Calculated properties

Q: What does r2SCAN + SOC give for hole carriers in KNaMg₂Si₄O₁₀F₂ in C2/m (remark: The holes are so heavy that they may hop rather than move in bands, which the calculation assumes)?
A: The Seebeck coefficient S at T = 600 K and doping concentration 1e+18 cm⁻³ is 801 uV/K, the Seebeck coefficient S at T = 600 K and doping concentration 1e+19 cm⁻³ is 602 uV/K, the Seebeck coefficient S at T = 600 K and doping concentration 1e+20 cm⁻³ is 404 uV/K and the Seebeck coefficient S at T = 600 K and doping concentration 1e+21 cm⁻³ is 207 uV/K.

Task: estimate the r2SCAN + SOC result for hole carriers in BaSrGe in Pnma (remark: The undoped crystal's own electrons and holes change the coefficient by 10 μV/K or more up to 10¹⁸ per cm³ at 300 K, up to 10¹⁹ at 600 K and up to 10²⁰ at 900 K, and the second set's often at heavier doping and lower temperature too. Those values, of which some even have their sign reversed, hang on the gap, and on giving electrons and holes the same relaxation time. r2SCAN usually makes a gap too narrow. HSE06 gives these bands a gap of 0.36 eV).
Answer: Seebeck coefficient S at T = 600 K and doping concentration 1e+18 cm⁻³ 22 uV/K, Seebeck coefficient S at T = 600 K and doping concentration 1e+19 cm⁻³ 228 uV/K and Seebeck coefficient S at T = 600 K and doping concentration 1e+20 cm⁻³ 126 uV/K

Task: estimate the r2SCAN + SOC result for hole carriers in Mg₃Hf₂TiN₆ in C2/m (remark: The undoped crystal's own electrons and holes change the coefficient by 10 μV/K or more up to 10¹⁸ per cm³ at 900 K, and the second set's often at heavier doping and lower temperature too. Those values hang on the gap, and on giving electrons and holes the same relaxation time. r2SCAN usually makes a gap too narrow. HSE06 gives these bands a gap of 1.73 eV).
Answer: Seebeck coefficient S at T = 600 K and doping concentration 1e+18 cm⁻³ 652 uV/K, Seebeck coefficient S at T = 600 K and doping concentration 1e+19 cm⁻³ 456 uV/K, Seebeck coefficient S at T = 600 K and doping concentration 1e+20 cm⁻³ 273 uV/K and Seebeck coefficient S at T = 600 K and doping concentration 1e+21 cm⁻³ 129 uV/K

Task: estimate the HSE06 + SOC result for electrons in Pb2TeO5 in C2/c.
Answer: Seebeck coefficient S at T = 600 K and doping concentration 1e+18 cm⁻³ -546 uV/K, Seebeck coefficient S at T = 600 K and doping concentration 1e+19 cm⁻³ -349 uV/K, Seebeck coefficient S at T = 600 K and doping concentration 1e+20 cm⁻³ -168 uV/K and Seebeck coefficient S at T = 600 K and doping concentration 1e+21 cm⁻³ -69 uV/K

Q: What does r2SCAN + SOC give for holes in Ag2HgGeO4 in Fmm2 (remark: The undoped crystal's own electrons and holes change the coefficient by 10 μV/K or more up to 10²¹ per cm³ at 300 K, up to 10²¹ at 600 K and up to 10²¹ at 900 K, and the second set's often at heavier doping and lower temperature too. Those values, of which some even have their sign reversed, hang on the overlap, and on giving electrons and holes the same relaxation time. r2SCAN can close a real gap. HSE06 gives these bands a gap of 0.81 eV)?
A: The Seebeck coefficient S at T = 600 K and doping concentration 1e+18 cm⁻³ is -47 uV/K, the Seebeck coefficient S at T = 600 K and doping concentration 1e+19 cm⁻³ is -46 uV/K, the Seebeck coefficient S at T = 600 K and doping concentration 1e+20 cm⁻³ is -33 uV/K and the Seebeck coefficient S at T = 600 K and doping concentration 1e+21 cm⁻³ is 62 uV/K.

Q: What does r2SCAN + SOC give for hole carriers in Li₇Ge₂ in Cmmm (remark: The undoped crystal's own electrons and holes change the coefficient by 10 μV/K or more up to 10²¹ per cm³ at 300 K, up to 10²¹ at 600 K and up to 10²¹ at 900 K, and the second set's often at heavier doping and lower temperature too. Those values, of which some even have their sign reversed, hang on the overlap, and on giving electrons and holes the same relaxation time. r2SCAN can close a real gap. HSE06 gives these bands no gap)?
A: The Seebeck coefficient S at T = 600 K and doping concentration 1e+18 cm⁻³ is -9 uV/K, the Seebeck coefficient S at T = 600 K and doping concentration 1e+19 cm⁻³ is -9 uV/K, the Seebeck coefficient S at T = 600 K and doping concentration 1e+20 cm⁻³ is -9 uV/K and the Seebeck coefficient S at T = 600 K and doping concentration 1e+21 cm⁻³ is -8 uV/K.

Task: estimate the HSE06 + SOC result for hole carriers in Cs₃Bi₂Br₉ in P3̄m1.
Answer: Seebeck coefficient S at T = 600 K and doping concentration 1e+18 cm⁻³ 650 uV/K, Seebeck coefficient S at T = 600 K and doping concentration 1e+19 cm⁻³ 452 uV/K, Seebeck coefficient S at T = 600 K and doping concentration 1e+20 cm⁻³ 254 uV/K and Seebeck coefficient S at T = 600 K and doping concentration 1e+21 cm⁻³ 57 uV/K

Task: estimate the r2SCAN + SOC result for free carriers (electrons) in C₈H₁₀CdK₂N₂ in C2/c.
Answer: Seebeck coefficient S at T = 600 K and doping concentration 1e+18 cm⁻³ -729 uV/K, Seebeck coefficient S at T = 600 K and doping concentration 1e+19 cm⁻³ -531 uV/K, Seebeck coefficient S at T = 600 K and doping concentration 1e+20 cm⁻³ -333 uV/K and Seebeck coefficient S at T = 600 K and doping concentration 1e+21 cm⁻³ -136 uV/K

Task: estimate the HSE06 + SOC result for free carriers (electrons) in SrHBr in P4/nmm.
Answer: Seebeck coefficient S at T = 600 K and doping concentration 1e+18 cm⁻³ -505 uV/K, Seebeck coefficient S at T = 600 K and doping concentration 1e+19 cm⁻³ -309 uV/K, Seebeck coefficient S at T = 600 K and doping concentration 1e+20 cm⁻³ -136 uV/K and Seebeck coefficient S at T = 600 K and doping concentration 1e+21 cm⁻³ -65 uV/K

Task: estimate the r2SCAN + SOC result for free carriers (electrons) in ScAl(BO₃)₂ in R3̄.
Answer: Seebeck coefficient S at T = 600 K and doping concentration 1e+18 cm⁻³ -838 uV/K, Seebeck coefficient S at T = 600 K and doping concentration 1e+19 cm⁻³ -640 uV/K, Seebeck coefficient S at T = 600 K and doping concentration 1e+20 cm⁻³ -442 uV/K and Seebeck coefficient S at T = 600 K and doping concentration 1e+21 cm⁻³ -246 uV/K

Task: estimate the r2SCAN + SOC result for free carriers (electrons) in YCuZnAs₂ in P3m1 (remark: The undoped crystal's own electrons and holes change the coefficient by 10 μV/K or more up to 10¹⁸ per cm³ at 300 K, up to 10¹⁹ at 600 K and up to 10²⁰ at 900 K, and the second set's often at heavier doping and lower temperature too. Those values, of which some even have their sign reversed, hang on the gap, and on giving electrons and holes the same relaxation time. r2SCAN usually makes a gap too narrow. HSE06 gives these bands a gap of 0.37 eV).
Answer: Seebeck coefficient S at T = 600 K and doping concentration 1e+18 cm⁻³ -7 uV/K, Seebeck coefficient S at T = 600 K and doping concentration 1e+19 cm⁻³ -138 uV/K, Seebeck coefficient S at T = 600 K and doping concentration 1e+20 cm⁻³ -238 uV/K and Seebeck coefficient S at T = 600 K and doping concentration 1e+21 cm⁻³ -112 uV/K

Task: estimate the r2SCAN + SOC result for free carriers (electrons) in ZnPd₂PtO₆ in Cmmm (remark: The undoped crystal's own electrons and holes change the coefficient by 10 μV/K or more up to 10²⁰ per cm³ at 300 K, up to 10²¹ at 600 K and up to 10²¹ at 900 K, and the second set's often at heavier doping and lower temperature too. Those values, of which some even have their sign reversed, hang on the overlap, and on giving electrons and holes the same relaxation time. r2SCAN can close a real gap).
Answer: Seebeck coefficient S at T = 600 K and doping concentration 1e+18 cm⁻³ 77 uV/K, Seebeck coefficient S at T = 600 K and doping concentration 1e+19 cm⁻³ 75 uV/K, Seebeck coefficient S at T = 600 K and doping concentration 1e+20 cm⁻³ 53 uV/K and Seebeck coefficient S at T = 600 K and doping concentration 1e+21 cm⁻³ -100 uV/K

Q: What does HSE06 + SOC give for free carriers (electrons) in thortveitite-type Lu₂Si₂O₇?
A: The Seebeck coefficient S at T = 600 K and doping concentration 1e+18 cm⁻³ is -487 uV/K, the Seebeck coefficient S at T = 600 K and doping concentration 1e+19 cm⁻³ is -292 uV/K and the Seebeck coefficient S at T = 600 K and doping concentration 1e+20 cm⁻³ is -119 uV/K.

Task: estimate the r2SCAN + SOC result for electrons in InVO2(SeO3)2 in Pm.
Answer: Seebeck coefficient S at T = 600 K and doping concentration 1e+18 cm⁻³ -756 uV/K, Seebeck coefficient S at T = 600 K and doping concentration 1e+19 cm⁻³ -558 uV/K, Seebeck coefficient S at T = 600 K and doping concentration 1e+20 cm⁻³ -358 uV/K and Seebeck coefficient S at T = 600 K and doping concentration 1e+21 cm⁻³ -151 uV/K

Q: What does HSE06 + SOC give for holes in Zr2RuPtSb2 in I-42d?
A: The Seebeck coefficient S at T = 600 K and doping concentration 1e+18 cm⁻³ is 659 uV/K, the Seebeck coefficient S at T = 600 K and doping concentration 1e+19 cm⁻³ is 462 uV/K, the Seebeck coefficient S at T = 600 K and doping concentration 1e+20 cm⁻³ is 279 uV/K and the Seebeck coefficient S at T = 600 K and doping concentration 1e+21 cm⁻³ is 148 uV/K.

Q: What does HSE06 + SOC give for free carriers (electrons) in SrMgCr₂O₈ in P3̄m1 (remark: The electrons are so heavy that they may hop rather than move in bands, which the calculation assumes)?
A: The Seebeck coefficient S at T = 600 K and doping concentration 1e+18 cm⁻³ is -830 uV/K, the Seebeck coefficient S at T = 600 K and doping concentration 1e+19 cm⁻³ is -632 uV/K, the Seebeck coefficient S at T = 600 K and doping concentration 1e+20 cm⁻³ is -433 uV/K and the Seebeck coefficient S at T = 600 K and doping concentration 1e+21 cm⁻³ is -234 uV/K.

Q: What does HSE06 give for holes in DyAs in Fm-3m?
A: The Seebeck coefficient S at T = 600 K and doping concentration 1e+18 cm⁻³ is -10 uV/K, the Seebeck coefficient S at T = 600 K and doping concentration 1e+19 cm⁻³ is -10 uV/K, the Seebeck coefficient S at T = 600 K and doping concentration 1e+20 cm⁻³ is -7 uV/K and the Seebeck coefficient S at T = 600 K and doping concentration 1e+21 cm⁻³ is 25 uV/K.

Task: estimate the r2SCAN + SOC result for free carriers (electrons) in Ba₃Bi₂MgO₉ in P3̄m1 (remark: The undoped crystal's own electrons and holes change the coefficient by 10 μV/K or more up to 10¹⁹ per cm³ at 300 K, up to 10¹⁹ at 600 K and up to 10²⁰ at 900 K, and the second set's often at heavier doping and lower temperature too. Those values hang on the overlap, and on giving electrons and holes the same relaxation time. r2SCAN can close a real gap. HSE06 gives these bands a gap of 0.74 eV).
Answer: Seebeck coefficient S at T = 600 K and doping concentration 1e+18 cm⁻³ -41 uV/K, Seebeck coefficient S at T = 600 K and doping concentration 1e+19 cm⁻³ -45 uV/K and Seebeck coefficient S at T = 600 K and doping concentration 1e+20 cm⁻³ -53 uV/K

Q: What does r2SCAN + SOC give for free carriers (electrons) in K₄CdBr₆ in R3̄c?
A: The Seebeck coefficient S at T = 600 K and doping concentration 1e+18 cm⁻³ is -486 uV/K, the Seebeck coefficient S at T = 600 K and doping concentration 1e+19 cm⁻³ is -291 uV/K and the Seebeck coefficient S at T = 600 K and doping concentration 1e+20 cm⁻³ is -119 uV/K.

Task: estimate the HSE06 + SOC result for hole carriers in GeAsSe in Pnna.
Answer: Seebeck coefficient S at T = 600 K and doping concentration 1e+18 cm⁻³ 742 uV/K, Seebeck coefficient S at T = 600 K and doping concentration 1e+19 cm⁻³ 544 uV/K, Seebeck coefficient S at T = 600 K and doping concentration 1e+20 cm⁻³ 346 uV/K and Seebeck coefficient S at T = 600 K and doping concentration 1e+21 cm⁻³ 152 uV/K

Q: What does r2SCAN + SOC give for hole carriers in TlPt₂S₃ in P3̄m1 (remark: The undoped crystal's own electrons and holes change the coefficient by 10 μV/K or more up to 10¹⁹ per cm³ at 900 K, and the second set's often at heavier doping and lower temperature too. Those values hang on the gap, and on giving electrons and holes the same relaxation time. r2SCAN usually makes a gap too narrow. HSE06 gives these bands a gap of 1.51 eV)?
A: The Seebeck coefficient S at T = 600 K and doping concentration 1e+18 cm⁻³ is 693 uV/K, the Seebeck coefficient S at T = 600 K and doping concentration 1e+19 cm⁻³ is 495 uV/K, the Seebeck coefficient S at T = 600 K and doping concentration 1e+20 cm⁻³ is 302 uV/K and the Seebeck coefficient S at T = 600 K and doping concentration 1e+21 cm⁻³ is 128 uV/K.

Q: What does r2SCAN + SOC give for free carriers (electrons) in BeZnSn₂As₄ in I4̄ (remark: The undoped crystal's own electrons and holes change the coefficient by 10 μV/K or more up to 10¹⁸ per cm³ at 900 K, and the second set's often at heavier doping and lower temperature too. Those values hang on the gap, and on giving electrons and holes the same relaxation time. r2SCAN usually makes a gap too narrow. HSE06 gives these bands a gap of 1.09 eV)?
A: The Seebeck coefficient S at T = 600 K and doping concentration 1e+18 cm⁻³ is -449 uV/K, the Seebeck coefficient S at T = 600 K and doping concentration 1e+19 cm⁻³ is -274 uV/K, the Seebeck coefficient S at T = 600 K and doping concentration 1e+20 cm⁻³ is -146 uV/K and the Seebeck coefficient S at T = 600 K and doping concentration 1e+21 cm⁻³ is -83 uV/K.

Q: What does HSE06 + SOC give for hole carriers in NaZnP in P4/nmm?
A: The Seebeck coefficient S at T = 600 K and doping concentration 1e+18 cm⁻³ is 673 uV/K, the Seebeck coefficient S at T = 600 K and doping concentration 1e+19 cm⁻³ is 475 uV/K, the Seebeck coefficient S at T = 600 K and doping concentration 1e+20 cm⁻³ is 281 uV/K and the Seebeck coefficient S at T = 600 K and doping concentration 1e+21 cm⁻³ is 109 uV/K.

Task: estimate the HSE06 + SOC result for hole carriers in pyrostilpnite Ag₃SbS₃.
Answer: Seebeck coefficient S at T = 600 K and doping concentration 1e+18 cm⁻³ 697 uV/K, Seebeck coefficient S at T = 600 K and doping concentration 1e+19 cm⁻³ 498 uV/K, Seebeck coefficient S at T = 600 K and doping concentration 1e+20 cm⁻³ 303 uV/K and Seebeck coefficient S at T = 600 K and doping concentration 1e+21 cm⁻³ 122 uV/K